r2SCAN meta-GGA gives melilite-type Ba2MgGe2O7 a mean linear thermal expansion (1000 K) of 10.1 ppm/K and a mean linear thermal expansion (1300 K) of 10.2 ppm/K.
r2SCAN meta-GGA gives cubic Mg3Ni20P6 (Fm-3m) a mean linear thermal expansion (100 K) of 6.1 ppm/K, a mean linear thermal expansion (200 K) of 9.9 ppm/K, a mean linear thermal expansion (300 K) of 11.3 ppm/K, a mean linear thermal expansion (400 K) of 11.9 ppm/K, a mean linear thermal expansion (500 K) of 12.2 ppm/K and a mean linear thermal expansion (700 K) of 12.6 ppm/K.
r2SCAN meta-GGA gives rhombohedral Cu4SnP10 (R3m) a mean linear thermal expansion (1000 K) of 11.0 ppm/K and a mean linear thermal expansion (1300 K) of 11.0 ppm/K.
r2SCAN meta-GGA predicts that fergusonite GdNbO4 has a mean linear thermal expansion (100 K) of 6.2 ppm/K, a mean linear thermal expansion (200 K) of 9.6 ppm/K, a mean linear thermal expansion (300 K) of 10.9 ppm/K, a mean linear thermal expansion (400 K) of 11.6 ppm/K and a mean linear thermal expansion (500 K) of 11.9 ppm/K.